First-principles data

r2SCAN meta-GGA predicts that Y2Rh12Ge7 (P-6) has a g(EF) of 0.34 per eV per atom.

DFT (PBEsol) gives YZn2Ga2 (I4/mmm, #139) (remark: without LO-TO splitting) a highest-frequency Γ mode without LO–TO splitting of 265 cm-1.

HSE06 hybrid DFT predicts that C20H19ClN2O (P1) has a calculated minimum direct energy gap of 4.10 eV and a calculated band gap with SOC of 4.08 eV.

r2SCAN meta-GGA gives TlCoVS3 (P2_1/m, #11) an average spin moment per Co atom including induced moments of 2.23 μB and an average spin moment per V atom including induced moments of 1.66 μB.

r2SCAN+U gives Ba2VO4 (P2_1/c, #14) an effective DOS Nv (T = 300 K) of 1.2e+21 per cm³, a separation of the two highest valence bands in the VBM spin channel of 0.00 eV and an absolute VBM↑–VBM↓ separation of 2.99 eV.

r2SCAN+U gives CoSb2O4 (P42/m) a n(O 2p) per atom summed over filled states of 5.1 and a barycentre of the filled part of the O 2p band referenced to the valence band edge Ev of -3.59 eV.

r2SCAN meta-GGA predicts that Ni4AgIn (F-43m, #216) has an EFG Vzz (Ni) of -1.36 ×10²¹ V/m², an EFG asymmetry (Ni) of 0.00, a Ni NQCC (absolute value) of 5.33 MHz, a frequency of the uppermost Ni NQR line of 2.67 MHz, an EFG Vzz (Ag) of 0.00 ×10²¹ V/m² and an EFG Vzz (In) of 0.00 ×10²¹ V/m².

revM11 predicts that Au2Bi2O2SSe (P4mm) (on the lattice of Ag2Bi2O2SSe) has a calculated energy band gap of 4.87 eV.